First-principles data

HSE06 gives the Cu2GaBS4 (102) surface in I-4, #82 (terminated by S over Cu2GaBS2, from the bulk band edges) a surface ionization potential (IP) of 6.09 eV.

r2SCAN+U+rVV10 gives the RbNiBr3 (11-20) surface in P6_3/mmc, #194 (terminated by half a layer of RbNiBr over Br, from the bulk band edges) a surface ionization potential (IP) of 6.03 eV.

r²SCAN gives the BiCu2O4 (211) surface in I4_1/a, #88 (terminated by BiO over O, from the bulk band edges) a surface ionization potential (IP) of 4.83 eV.

HSE06 gives the Mg2CdO3 (010) surface in Cc, #9 (15.1 Å film) a surface ionization potential (IP) of 6.31 eV.

r²SCAN predicts that the Sc2SnS5 (100) surface in C2/m, #12 has a surface ionization potential (IP) of 6.63 eV.

r²SCAN gives the (111) surface of SrPdO3 in C2221 (ending in O over SrO, from the bulk band edges) a surface ionization potential (IP) of 5.13 eV.

HSE06 gives the orthorhombic LaGaO3 (001) surface (terminated by 2 O over O, from the bulk band edges) a surface ionization potential (IP) of 7.21 eV.

HSE06 gives the Ca2CoSbO6 (10-1) surface in P2_1/c, #14 (terminated by 2 O over O, from the bulk band edges) a surface ionization potential (IP) of 7.03 eV.

r²SCAN gives the BaCu2O3 (001) surface in Cmmm, #65 (terminated by half a layer of Ba over Cu2O3, from the bulk band edges) a surface ionization potential (IP) of 1.96 eV.

HSE06 predicts that the NaAlF4 (100) surface in Cmcm, #63 (terminated by NaAlF4 over NaAlF4, from the bulk band edges) has a surface ionization potential (IP) of 9.59 eV.

HSEsol predicts that the Bi3SeS3 (010) surface in P2_1/m, #11 (7.7 Å film) has a surface ionization potential (IP) of 4.88 eV.

r²SCAN predicts that the CuAuGa2O4 (10-12) surface in P-6m2, #187 (terminated by half a layer of O over AuO, from the bulk band edges) has a surface ionization potential (IP) of 5.83 eV.

r2SCAN+rVV10 predicts that the Ba2TeF2 (101) surface in I4/mmm, #139 (terminated by Ba over F, from the bulk band edges) has a surface ionization potential (IP) of 2.64 eV.

r²SCAN predicts that the Rb2BaNb2O7 (001) surface in C2/m, #12 has a surface ionization potential (IP) of 3.66 eV.

SG4 gives the Sr2CuO2Br (11-20) surface in R-3m, #166 (4.0 Å film) a surface ionization potential (IP) of 3.11 eV.

HSE06 gives the (111) surface of ZnSc2Se4 in Fd-3m (ending in half a plane of Sc over Zn, from the bulk band edges) a surface ionization potential (IP) of 4.91 eV.

HSE06 predicts that the BaC4O4 (112) surface in I4/mcm, #140 (terminated by O over CO2, from the bulk band edges) has a surface ionization potential (IP) of 6.53 eV.

r²SCAN predicts that the Ag2B2Se3S (210) surface in C2, #5 (terminated by Se over AgB2Se, from the bulk band edges) has a surface ionization potential (IP) of 5.65 eV.

r²SCAN gives the Ag2CdGeS4 (110) surface in Pna2_1, #33 (terminated by S over Ag3GeS, from the bulk band edges) a surface ionization potential (IP) of 6.16 eV.

r2SCAN+rVV10 gives the Ruddlesden-Popper Ba4Zr3S10 (100) surface in I4/mmm, #139 (terminated by Ba4Zr3S10 over Ba4Zr3S10, from the bulk band edges) a surface ionization potential (IP) of 4.75 eV.

r²SCAN predicts that the stannite Cu2CdGeSe4 (101) surface (terminated by half a layer of Cd over Se, from the bulk band edges) has a surface ionization potential (IP) of 4.88 eV.

PBEsol gives the InGaP2 (11-20) surface in R-3m, #166 (9.9 Å film) a surface ionization potential (IP) of 4.82 eV.

HSE06 predicts that the CuBSeS (011) surface in I2_12_12_1, #24 (terminated by Cu over Se, from the bulk band edges) has a surface ionization potential (IP) of 5.36 eV.

r2SCAN+rVV10 gives the Pb3Sn2Se4Te (11-20) surface in R3m, #160 (4.3 Å film) a surface ionization potential (IP) of 4.86 eV.